DFT results

| Formula | Symmetry | System | Functional | Calculated energy band gap [eV] | measured |
|---|---|---|---|---|---|
| β-lithium aluminide | Fd3̄m, No. 227 | (001) in-plane biaxial strain of +2% | r²SCAN | 0.00 | unstrained LiAl (NaTl type, Fd-3m): band gap = 0 eV (metallic, no gap) |